Computed values

DFT (r2SCAN) gives LaMgIrIn3 (Pmma) a spectral reflectance R(λ) at 450 nm of 51 %, a spectral reflectance R(λ) at 550 nm of 60 %, a spectral reflectance R(λ) at 633 nm of 58 % and a spectral reflectance R(λ) at 650 nm of 58 %.
r²SCAN shifted to the HSE06 gap predicts that rhombohedral K4Tl3ScO8 (R-3m, #166) has a RI at 589 nm (polarization ⊥ c) of 2.21 and a refractive index n_c at 589 nm of 2.03.
DFT (r2SCAN) gives Hf3Pd2Si4 (C2/m) a Bader partial charge averaged over Hf sites of 1.60 e, a Bader partial charge averaged over Pd sites of -1.27 e and a Bader partial charge averaged over Si sites of -0.57 e.
r²SCAN+rVV10 predicts that monoclinic Ni2Te4I (C2/m, #12) has a shear modulus of 12 GPa and a tensile modulus of 33 GPa.
DFT (r2SCAN) gives tetragonal Ni15IrZn4 (P4/mmm, #123) an average Bader volume per Ni atom of 11.0 Å3, an average Bader volume per Ir atom of 15.8 Å3 and an average Bader volume per Zn atom of 10.5 Å3.
SevenNet-0 (machine-learned potential) predicts that tetragonal NiAlSn (I4mm, #107) has a C11 of 71.39 GPa, a C12 of 93.28 GPa, a C13 of 44.30 GPa, a C33 of 77.74 GPa and a C44 of -36.54 GPa.
DFT (r2SCAN) predicts that tetragonal Pd9Pt2Zn (P4/mmm, #123) has a Pd-site μ_spin magnitude (incl. SOC) of 0.15 μB, a Pt-site μ_spin magnitude (incl. SOC) of 0.18 μB and a total spin mag. moment incl. SO coupling of 1.64 μB per formula unit.
DFT (r2SCAN) predicts that rhombohedral SrSeF6 (R-3m, #166) has a formation energy per atom of -2.6 eV atom⁻¹.
r²SCAN+rVV10 predicts that tetragonal BaGeAs2 (I-42d, #122) (at 300 K) has a lattice thermal conductivity κ_L of 0.82 W/m-K, an isotopically pure lattice thermal conductivity of 0.82 W/m-K, a lattice thermal conductivity at a grain size of 100 nm of 0.69 W/m-K, a lattice thermal diffusivity of 0.58 mm²/s, a volumetric heat capacity at constant volume of 1.42 MJ/(m³ K) and a heat-capacity-weighted anharmonic phonon linewidth as a percentage of frequency of 4.0.
r²SCAN shifted to the HSE06 gap predicts that triclinic CaZnSi3O8 (P-1, #2) has a refractive index for 589 nm light polarised at an angle of 30° to the a-axis of 1.59, a 589 nm refractive index along an indicatrix axis inclined at 30° to b of 1.61 and a n (λ = 589 nm, E at 56° to c) of 1.62.
r²SCAN+rVV10 predicts that hexagonal LiRaAs (P63/mmc, #194) has an electron effective mass of 0.19 mₑ.
PET-OMat-S (machine-learned potential) predicts that rhombohedral nickel oxide (NiO) (R-3m, #166) (-1% uniaxial strain along [1-100]) has a highest Γ-point phonon frequency of the simulation cell of 527.2 1/cm, an E_strain of 0.681 meV/atom and a σ (uniaxial, tension positive) of -2.270 GPa.
hybrid DFT (HSE06) predicts that triclinic AgCuCdSnSeS3 (P1, #1) (+1.5% biaxial strain in the (010) plane) has a theoretical lowest direct bandgap of 1.065 eV, an E_strain of 2.433 meV/atom and an average in-plane normal stress (+ tensile, − compressive) of 1.087 GPa.
DFT (r2SCAN) gives Ca3AgAu4 (P4/mmm) a Ca 3d PDOS at E_F (states/eV/Ca atom) of 0.37, an Ag 4d PDOS at E_F (states/eV/Ag atom) of 0.019 and an Au 5d PDOS at E_F (states/eV/Au atom) of 0.037.
DFT (r2SCAN) gives cubic ordered In0.25Ga0.75 (Fm-3m, #225) an imaginary part of the dielectric constant due to interband transitions at 3 eV of 3.0 and an imaginary part of the dielectric constant due to interband transitions at 5 eV of 0.68.
r²SCAN+rVV10 gives Ba3Al2P4 (C2/c) a volume of 28 Å³ per atom.